Calculated properties

Q: What does r2SCAN+rVV10 give for tetragonal KInBrCl in P4mm, No. 99?
A: The E_above_hull is 56 meV/atom, the cohesive energy is 3.06 eV/atom and the ρ is 3.38 g/cm³.

Q: What does r2SCAN+rVV10 give for monoclinic TlCaHgBr₅ in C2/c, No. 15?
A: The E_above_hull is 52 meV/atom, the cohesive energy is 2.86 eV/atom, the ρ is 5.13 g/cm³ and the SOC-corrected formation energy is -1.242 eV/atom.

Q: What does DFT-r2SCAN give for monoclinic LuMo₂O₇F in P2/c, No. 13?
A: The E_above_hull is 0.0 meV/atom, the cohesive energy is 6.00 eV/atom and the ρ is 5.35 g/cm³.

Q: What does DFT-r2SCAN give for Na4BiIn3S8 in R-3m?
A: The E_above_hull is 15 meV/atom, the cohesive energy is 3.37 eV/atom, the ρ is 4.30 g/cm³ and the SOC-corrected formation energy is -1.011 eV/atom.

Q: What does r2SCAN+rVV10 give for C8H9BrOS in P-1?
A: The E_above_hull is 235 meV/atom, the cohesive energy is 4.57 eV/atom and the ρ is 1.92 g/cm³.

Q: What does DFT-r2SCAN give for cubic NaSrAlH₆ in F-43m, No. 216?
A: The E_above_hull is 10 meV/atom, the cohesive energy is 2.66 eV/atom and the ρ is 2.36 g/cm³.

Task: estimate the DFT-r2SCAN result for orthorhombic CuHgSBr in Pbam, No. 55.
Answer: E_above_hull 17 meV/atom, cohesive energy 2.55 eV/atom, ρ 6.58 g/cm³ and SOC-corrected formation energy -0.390 eV/atom
Experimentally, CuHgSBr (orthorhombic) has a density of 6.57 g/cm³ (298 K).

Q: What does r2SCAN+rVV10 give for monoclinic RbTaS₃ in P2₁/m, No. 11?
A: The E_above_hull is 5 meV/atom, the cohesive energy is 5.01 eV/atom, the ρ is 4.49 g/cm³ and the SOC-corrected formation energy is -1.323 eV/atom.

Task: estimate the DFT-r2SCAN result for orthorhombic Ba₂HfO₄ in Pbam, No. 55.
Answer: E_above_hull 143 meV/atom, cohesive energy 6.39 eV/atom, ρ 7.29 g/cm³ and SOC-corrected formation energy -3.277 eV/atom

Q: What does r2SCAN+U+rVV10 give for triclinic Rb₂CoMnBr₆ in P-1, No. 2?
A: The E_above_hull is 27 meV/atom and the ρ is 4.41 g/cm³.

Task: estimate the DFT-r2SCAN result for LiTaO2F2 in P21/c.
Answer: E_above_hull 7 meV/atom, cohesive energy 6.07 eV/atom, ρ 6.31 g/cm³ and SOC-corrected formation energy -3.236 eV/atom

Task: estimate the DFT-r2SCAN result for cubic Na₈HfP₄ in Fd-3m, No. 227.
Answer: E_above_hull 0.0 meV/atom, cohesive energy 2.85 eV/atom, ρ 2.58 g/cm³ and SOC-corrected formation energy -0.658 eV/atom

Task: estimate the r2SCAN+U result for orthorhombic CaBiCrO₅ in Pbca, No. 61.
Answer: E_above_hull 24 meV/atom, ρ 5.42 g/cm³ and SOC-corrected formation energy -2.116 eV/atom

Q: What does r2SCAN+rVV10 give for hexagonal PrCl₂F in P6₃/mmc, No. 194 (remark: 4f levels left out)?
A: The E_above_hull is 38 meV/atom and the ρ is 4.11 g/cm³.

Q: What does r2SCAN+rVV10 give for monoclinic TlAgScCl₆ in C2, No. 5?
A: The E_above_hull is 64 meV/atom, the cohesive energy is 3.51 eV/atom, the ρ is 3.75 g/cm³ and the SOC-corrected formation energy is -1.537 eV/atom.

Task: estimate the r2SCAN+U result for Cr2P4O13 in P21/c.
Answer: E_above_hull 0.0 meV/atom and ρ 3.19 g/cm³

Task: estimate the DFT-r2SCAN result for trigonal Na₆Hg₃F₁₄ in P3, No. 143.
Answer: E_above_hull 78 meV/atom, cohesive energy 3.03 eV/atom, ρ 4.81 g/cm³ and SOC-corrected formation energy -2.157 eV/atom

Task: estimate the r2SCAN+U result for monoclinic InVSbO₆ in C2/c, No. 15.
Answer: E_above_hull 52 meV/atom, ρ 6.13 g/cm³ and SOC-corrected formation energy -1.984 eV/atom

Task: estimate the r2SCAN+rVV10 result for tetragonal Rb₂NbSBr₅ in I4mm, No. 107.
Answer: E_above_hull 0.0 meV/atom, cohesive energy 3.60 eV/atom and ρ 4.12 g/cm³

Q: What does DFT-r2SCAN give for tetragonal WNi₁₄Ga in P4/mmm, No. 123?
A: The E_above_hull is 40 meV/atom, the cohesive energy is 4.80 eV/atom, the ρ is 10.2 g/cm³ and the SOC-corrected formation energy is -0.052 eV/atom.

Task: estimate the r2SCAN+rVV10 result for Gd11Ir3Br15 in P63/m.
Answer: E_above_hull 0.0 meV/atom, cohesive energy 4.92 eV/atom, ρ 6.51 g/cm³ and SOC-corrected formation energy -1.732 eV/atom

Q: What does DFT-r2SCAN give for cubic dicesium lithium hexacyanochromate(III) (Cs₂LiCr(CN)₆) in Fm-3m, No. 225?
A: The E_above_hull is 163 meV/atom, the cohesive energy is 5.30 eV/atom and the ρ is 2.56 g/cm³.

Task: estimate the r2SCAN+rVV10 result for tetragonal RbMnBi in P4/nmm, No. 129.
Answer: E_above_hull 0.0 meV/atom, cohesive energy 2.66 eV/atom, ρ 5.88 g/cm³ and SOC-corrected formation energy -0.356 eV/atom

Q: What does DFT-r2SCAN give for orthorhombic RbPaWO₆ in Imma, No. 74?
A: The E_above_hull is 60 meV/atom, the cohesive energy is 6.47 eV/atom, the ρ is 6.24 g/cm³ and the SOC-corrected formation energy is -2.904 eV/atom.